Simulation summary

HfSi4C5 [R3m] / GFN1-xTB (tight binding) / unit cell volume (hexagonal axes): 367.5 Å³ / number of formula units Z: 3 / volume per atom: 12.25 Å³
Mg14CuCoO16 [P4/mmm] / DFT-PBEsol / unit cell volume: 297.5 Å³ / number of atoms in the cell: 32
InGaNAs [No. 156] / MACE-MPA-0 (machine-learned potential) / unit cell volume (8 atoms): 158.2 Å³
HfMoSi4 [P4/mmm] / DFT-r2SCAN / unit cell volume (6 atoms): 87.51 Å³ / volume per atom: 14.58 Å³
Co₂Si₃Ge [No. 224] / DFT-r2SCAN / unit cell volume: 155.5 Å³ / number of formula units Z: 2
Ag₇Au₁₁In₂ [No. 99] / DFT-r2SCAN / unit cell volume: 355.4 Å³ / number of atoms in the cell: 20 / volume per atom: 17.77 Å³
Pt₄In₃Ga [No. 139] / DFT-PBEsol / unit cell volume: 269.0 Å³ / number of formula units Z: 2
La₂NiCuAs₂ [No. 187] / DFT-PBEsol / unit cell volume: 122.3 Å³ / number of atoms in the cell: 6